Calculated properties

cubic KNbO$_{3}$ (space group Pm$\bar{3}$m, No. 221), +1% uniaxial strain along [001], other dimensions held | HSE06 hybrid DFT | computed electronic band gap: 2.81 eV
tetragonal Sc$_{5}$IrGa$_{4}$ (space group P4/mmm, No. 123) | r2SCAN meta-GGA | K$_{0}$: 95 GPa
monoclinic CaNi$_{2}$O$_{4}$ (space group C2/c, No. 15) | r2SCAN+U and HSE06 | static dielectric constant: 14.9
monoclinic HfSSe (space group P2$_{1}$/m, No. 11), two-dimensional (2D) nanosheet, 1 layer | PET-OMat-S+D3(BJ) (machine-learned potential) | energy of cleavage: 0.40 J/m2
Ag2Au8Zn3 (space group Cmmm) | r2SCAN meta-GGA | number of electrons in occupied 4d states per Ag atom: 9.9 | E$_{F}$-referenced center of mass of the occupied Ag 4d partial DOS: -4.50 eV | number of electrons in occupied 5d states per Au atom: 9.8 | E$_{F}$-referenced center of mass of the occupied Au 5d partial DOS: -4.52 eV | number of electrons in occupied 3d states per Zn atom: 10 | E$_{F}$-referenced center of mass of the occupied Zn 3d partial DOS: -7.81 eV
orthorhombic CrAlB (space group Cmcm, No. 63) | r2SCAN meta-GGA | (ρλ)_max (worst transport axis): 92.3 ×10⁻¹⁶ Ω m²
monoclinic Y$_{2}$Co$_{2}$Ru (space group C2/c, No. 15) | r2SCAN meta-GGA | K$_{0}$: 101 GPa
triclinic C$_{6}$H$_{11}$NO$_{2}$ (space group P$\bar{1}$, No. 2) | r2SCAN+rVV10 | mean Bader atomic volume of carbon: 7.5 Å3 | mean Bader atomic volume of hydrogen: 5.3 Å3 | mean Bader atomic volume of oxygen: 16.8 Å3 | mean Bader atomic volume of nitrogen: 12.6 Å3